Q: What does GGA-PBE give for Ti2NbGaB4 (P3m1)?
A: The cell volume V is 87.12 Å³ and the number of atoms in the cell is 8.

Q: What does r2SCAN meta-GGA give for β-hafnium molybdate (C2/c, #15)?
A: The volume of the unit cell is 568.0 Å³, the number of formula units Z is 4 and the volume per atom is 12.91 Å³.

Q: What does GGA-PBEsol give for Cd3MgS3Se (P4/mmm)?
A: The unit cell volume is 159.7 Å³ and the number of atoms in the cell is 8.

Q: What does r2SCAN+rVV10 give for AcRu2As2 (I4/mmm, #139)?
A: The volume of the conventional unit cell is 199.2 Å³ and the number of formula units Z is 2.

Q: What does r2SCAN meta-GGA give for ScMo(BO3)2 (R-3, #148)?
A: The cell volume (hexagonal axes, 30 atoms) is 300.9 Å³.

Task: estimate the r2SCAN meta-GGA result for Hf2SnO5 (P21/c).
Answer: cell volume V (Z = 4) 444.8 Å³ and volume per atom 13.90 Å³

Task: estimate the PET-OMat-S (machine-learned potential) result for LiRhSi2 (P21/m, #11) (remark: doubtful).
Answer: cell volume 114.6 Å³, number of atoms in the cell 8 and volume per atom 14.32 Å³

Q: What does GGA-PBE give for Fe2WO6 (I4122, #98)?
A: The cell volume V is 1428 Å³, the number of atoms in the cell is 36 and the volume per atom is 39.68 Å³.

Task: estimate the MS-B86bl result for Y3RhAl3Sn2 (P-62m).
Answer: unit cell volume (9 atoms) 196.8 Å³

Task: estimate the AM05 result for Tl2Cu2SnS4 (Ibam, #72).
Answer: cell volume 807.1 Å³ and number of atoms in the cell 36

Task: estimate the r2SCAN+rVV10 result for Cs2TiTe3 (Cmcm, #63).
Answer: unit-cell volume 999.1 Å³, number of formula units Z 4 and volume per atom 41.63 Å³

Q: What does PBE+D3 give for Ca4BiAs (I4mm, #107)?
A: The volume of the conventional unit cell is 360.4 Å³ and the number of atoms in the cell is 12.

Q: What does HISS give for ordered In0.6Ga0.4As (Imm2, #44)?
A: The volume of the unit cell is 511.7 Å³, the number of atoms in the cell is 20 and the volume per atom is 25.58 Å³.

Task: estimate the r2SCAN meta-GGA result for ordered Ba0.5Sr0.5ZnSi (P-3m1, #164).
Answer: volume of the conventional unit cell 151.9 Å³ and number of atoms in the cell 6

Q: What does MACE-MPA-0 (machine-learned potential) give for SbAlNAs (P3m1, #156)?
A: The unit cell volume is 81.41 Å³ and the number of atoms in the cell is 4.

Q: What does r2SCAN meta-GGA give for Zr3Ir (I-42m, #121)?
A: The volume of the conventional unit cell (Z = 8) is 665.3 Å³.

Task: estimate the GGA-PBEsol result for aluminum arsenide.
Answer: unit cell volume (Z = 4) 183.4 Å³ and volume per atom 22.93 Å³

Q: What does r2SCAN meta-GGA give for InSe3 (P1, #1)?
A: The unit cell volume (Z = 2) is 244.2 Å³ and the volume per atom is 30.52 Å³.

Q: What does PET-MAD-S 1.6 (machine-learned potential) give for CuAlSSe (Pmm2, #25)?
A: The cell volume V (Z = 1) is 79.46 Å³ and the volume per atom is 19.86 Å³.

Task: estimate the r2SCAN meta-GGA result for CeReN3 (Pm-3m, #221).
Answer: unit cell volume 60.25 Å³ and number of formula units Z 1

Q: What does r2SCAN meta-GGA give for GaRuO4 (P21/c, #14)?
A: The cell volume V (Z = 2) is 124.0 Å³.

Q: What does r2SCAN meta-GGA give for Rb10Cd2O7 (R-3)?
A: The cell volume (hexagonal axes) is 1472 Å³ and the number of atoms in the cell is 57.

Q: What does TM give for LaRhBC (P4/nmm)?
A: The volume of the unit cell (8 atoms) is 116.5 Å³ and the volume per atom is 14.57 Å³.

Q: What does SCAN+rVV10 give for LiSnNO (R3m, #160)?
A: The volume of the unit cell (hexagonal axes, Z = 3) is 156.3 Å³ and the volume per atom is 13.03 Å³.

Task: estimate the HSE12 result for Ir3Zn (P-6m2, #187).
Answer: unit-cell volume 55.41 Å³ and number of formula units Z 1

Q: What does DFT-LDA give for Ga3AlN3Sb (P3m1, #156)?
A: The unit cell volume (Z = 1) is 117.5 Å³.

Q: What does r2SCAN meta-GGA give for NaLiSc2Hf4S12 (Cm)?
A: The unit cell volume is 922.0 Å³ and the number of formula units Z is 2.

Q: What does GGA-PBEsol give for AgMnInS3 (P1, #1)?
A: The volume of the conventional unit cell is 134.4 Å³ and the number of atoms in the cell is 6.

Task: estimate the mBEEF result for Zr2V3Ir (R-3m, #166).
Answer: volume of the conventional unit cell (hexagonal axes) 292.3 Å³ and number of atoms in the cell 18

Task: estimate the GGA-PBEsol result for RuPSe (P21/c).
Answer: cell volume V 192.5 Å³ and number of formula units Z 4

Q: What does PET-OMAD-S+D3(BJ) (machine-learned potential) give for ZnGeN2 (R-3m)?
A: The cell volume (hexagonal axes, Z = 3) is 111.1 Å³ and the volume per atom is 9.257 Å³.

Task: estimate the rVV10 result for ScSbSe2S (Pm).
Answer: cell volume 260.7 Å³ and number of atoms in the cell 10